Simulation summary

Calculations on TlI2Br6 in C2/c with r2SCAN+rVV10 yield an average Bader volume per Tl atom of 19.6 Å^3, an average Bader volume per I atom of 39.9 Å^3 and an average Bader volume per Br atom of 36.5 Å^3.

Calculations on C2H18MnN2O12S2 in P-1 with r2SCAN+U+rVV10 yield an average Bader volume per N atom of 12.7 Å^3, an average Bader volume per H atom of 2.8 Å^3, an average Bader volume per Mn atom of 10.2 Å^3, an average Bader volume per C atom of 7.8 Å^3, an average Bader volume per S atom of 3.6 Å^3 and an average Bader volume per O atom of 16.7 Å^3.

With r2SCAN+rVV10, we obtain for CaUAs2 in R-3m an average Bader volume per Ca atom of 14.2 Å^3, an average Bader volume per U atom of 21.8 Å^3 and an average Bader volume per As atom of 33.7 Å^3.

Calculations on the Y-Pd-Au compound Y2PdAu in P4/mmm with r²SCAN yield an average Bader volume per Y atom of 15.6 Å^3, an average Bader volume per Pd atom of 27.9 Å^3 and an average Bader volume per Au atom of 30.0 Å^3.

Calculations on Ni6Au2NS in R-3m with r²SCAN yield an average Bader volume per Ni atom of 10.3 Å^3, an average Bader volume per Au atom of 19.9 Å^3, an average Bader volume per N atom of 7.6 Å^3 and an average Bader volume per S atom of 12.9 Å^3.

With r2SCAN+rVV10, we obtain for AgBiSn2Se4 in P2/m an average Bader volume per Ag atom of 20.1 Å^3, an average Bader volume per Bi atom of 24.3 Å^3, an average Bader volume per Sn atom of 22.9 Å^3 and an average Bader volume per Se atom of 28.6 Å^3.

With r2SCAN+rVV10, we obtain for CaEu2I6 (calcium europium iodide) in P-31m an average Bader volume per Ca atom of 15.0 Å^3, an average Bader volume per Eu atom of 22.1 Å^3 and an average Bader volume per I atom of 53.7 Å^3.

Calculations on Ca3Co2O6 (calcium cobalt oxide) in C2/c with r2SCAN+U yield an average Bader volume per Ca atom of 11.2 Å^3, an average Bader volume per Co atom of 8.1 Å^3 and an average Bader volume per O atom of 12.2 Å^3.

With r²SCAN, we obtain for CaIn2F6 (calcium indium fluoride) in C2/c an average Bader volume per Ca atom of 11.3 Å^3, an average Bader volume per In atom of 17.4 Å^3 and an average Bader volume per F atom of 13.7 Å^3.

Calculations on Cs2CuAuBr2Cl4 in I4/mmm with r2SCAN+rVV10 yield an average Bader volume per Cs atom of 36.3 Å^3, an average Bader volume per Cu atom of 12.9 Å^3, an average Bader volume per Au atom of 19.2 Å^3, an average Bader volume per Br atom of 33.5 Å^3 and an average Bader volume per Cl atom of 28.4 Å^3.

With r²SCAN, we obtain for Li2CeTeO6 in R-3 an average Bader volume per Li atom of 3.0 Å^3, an average Bader volume per Ce atom of 16.1 Å^3, an average Bader volume per Te atom of 8.4 Å^3 and an average Bader volume per O atom of 14.7 Å^3.

Calculations on the Ti-W-Al compound Ti2WAl in Fm-3m with r²SCAN yield an average Bader volume per Ti atom of 10.8 Å^3, an average Bader volume per W atom of 26.0 Å^3 and an average Bader volume per Al atom of 16.1 Å^3.

With r²SCAN, we obtain for RhZn2Ge2 in C2/m an average Bader volume per Rh atom of 17.7 Å^3, an average Bader volume per Zn atom of 13.6 Å^3 and an average Bader volume per Ge atom of 17.3 Å^3.

Calculations on V2Te9 in C2/c with r2SCAN+rVV10 yield an average Bader volume per V atom of 11.2 Å^3 and an average Bader volume per Te atom of 36.0 Å^3.

With r2SCAN+rVV10, we obtain for C11H16N3O8P in P-1 an average Bader volume per C atom of 10.0 Å^3, an average Bader volume per H atom of 5.7 Å^3, an average Bader volume per P atom of 6.2 Å^3, an average Bader volume per O atom of 16.0 Å^3 and an average Bader volume per N atom of 7.0 Å^3.

With r²SCAN, we obtain for Mn5Ge3 (manganese germanide) in C2/c an average Bader volume per Mn atom of 12.4 Å^3 and an average Bader volume per Ge atom of 19.3 Å^3.